First-principles data

When RbGdSe2 (P63/mmc) is calculated with r2SCAN+rVV10, the cell volume V (Z = 2) is 245.8 Å³. We ran MACE-MPA-0 (machine-learned potential) on tetragonal Sr4Hf2ZrTiO12 (P4/m) and found that its cell volume V is 272.8 Å³ and its number of formula units Z is 1. We ran MACE-MPA-0+D3(BJ) (machine-learned potential) on monoclinic LaLu5Al2O12 (Cm) and found that its conventional cell volume is 507.8 Å³ and its number of formula units Z is 2. When rhombohedral InSiS (R-3m) is calculated with r2SCAN+rVV10, the cell volume V (hexagonal axes) is 438.3 Å³, the number of formula units Z is 6 and the volume per atom is 24.35 Å³. When orthorhombic ordered Sr2Sn0.5Ge0.5O4 (Cmmm) is calculated with DFT-PBEsol, the conventional cell volume (28 atoms) is 386.5 Å³ and the volume per atom is 13.80 Å³. We ran DFT (r2SCAN) on rhombohedral Pd4Pt (R-3m) and found that its cell volume V (hexagonal axes) is 225.2 Å³ and its number of atoms in the cell is 15. We ran PET-OMat-S (machine-learned potential) on trigonal Be3Zn3S4Te2 (P3m1) and found that its unit cell volume is 240.7 Å³ and its number of atoms in the cell is 12. We ran DFT (r2SCAN) on ScAlN2 (R-3m) and found that its unit cell volume (hexagonal axes) is 236.4 Å³ and its number of formula units Z is 6. When CoOs3Ga (Cm) is calculated with DFT-PBEsol, the cell volume (10 atoms) is 132.3 Å³ and the volume per atom is 13.23 Å³. We ran DFT-PBEsol on trigonal BaSrHgAs2 (P3m1) and found that its volume of the conventional unit cell is 149.9 Å³ and its number of atoms in the cell is 5. We ran DFT (r2SCAN) on CaZn5O6 (P3m1) and found that its unit cell volume (Z = 1) is 152.8 Å³. We ran HISS on orthorhombic Hf2WNi4Ge4 (Immm) and found that its unit cell volume is 307.8 Å³, its number of formula units Z is 2 and its volume per atom is 13.99 Å³. We ran r2SCAN+D3(BJ) on rhombohedral titanium diselenide (R-3m) and found that its unit cell volume (hexagonal axes, 9 atoms) is 202.4 Å³. When orthorhombic TaVMn (Imma) is calculated with DFT-PBEsol, the unit-cell volume is 163.8 Å³ and the number of atoms in the cell is 12. When monoclinic Sn4Hf3GeN8 (Pm) is calculated with DFT (LDA), the cell volume is 247.6 Å³ and the number of formula units Z is 1. When rhombohedral Mn2CrGaO6 (R3) is calculated with DFT-PBEsol, the cell volume (hexagonal axes, 30 atoms) is 291.3 Å³. When orthorhombic In6P4SbAs (C222) is calculated with DFT (r2SCAN), the unit cell volume is 663.3 Å³ and the number of formula units Z is 2. We ran DFT-PBE on rhombohedral ordered Cd0.5Zn0.5O (R3m) and found that its unit cell volume (hexagonal axes, 12 atoms) is 174.7 Å³. We ran r2SCAN+rVV10 on tetragonal Hf2Ag (I4/mcm) and found that its unit cell volume is 244.0 Å³ and its number of atoms in the cell is 12. When monoclinic Nb5V7O30 (Pm) is calculated with r2SCAN+rVV10, the volume of the unit cell is 538.0 Å³ and the number of formula units Z is 1. We ran DFT (LDA) on orthorhombic CuInSTe (I212121) and found that its unit cell volume (Z = 4) is 386.3 Å³. We ran r2SCAN+rVV10 on orthorhombic nitrosonium tetrafluoroborate (Pnma) and found that its unit cell volume is 317.5 Å³, its number of formula units Z is 4 and its volume per atom is 11.34 Å³. When trigonal ordered In0.5Ga0.5N (P3m1) is calculated with vdW-DF-C09, the cell volume (4 atoms) is 55.03 Å³. When rhombohedral ordered ZnSe0.2Te0.8 (R3m) is calculated with SevenNet-0 (machine-learned potential), the unit cell volume (hexagonal axes, 30 atoms) is 850.6 Å³ and the volume per atom is 28.35 Å³. When hexagonal terbium monotelluride (P63/mmc) is calculated with DFT (r2SCAN), the volume of the conventional unit cell is 118.2 Å³ and the number of formula units Z is 2. When In4Sb3P (P-43m) is calculated with PET-OMat-S+D3(BJ) (machine-learned potential), the unit cell volume (8 atoms) is 260.5 Å³. We ran DFT-PBE on cubic perovskite PbVO3 and found that its cell volume V is 59.15 Å³, its number of atoms in the cell is 5 and its volume per atom is 11.83 Å³. We ran DFT (r2SCAN) on ScLiO2 (P63/mmc) and found that its unit cell volume (8 atoms) is 100.6 Å³ and its volume per atom is 12.57 Å³. When tetragonal PtZn2In (I-4m2) is calculated with hybrid DFT (HSE06), the unit cell volume is 128.9 Å³ and the number of formula units Z is 2. When YSnP2 (P4/mmm) is calculated with DFT (r2SCAN), the cell volume V (Z = 1) is 90.44 Å³. When ordered Hf0.5Zr0.5O2 (I41/a) is calculated with r2SCAN+SOC, the conventional cell volume is 268.6 Å³, the number of atoms in the cell is 24 and the volume per atom is 11.19 Å³. We ran DFT (r2SCAN) on hexagonal CoPd3Pt2 (P-62m) and found that its volume of the unit cell is 87.66 Å³ and its number of formula units Z is 1.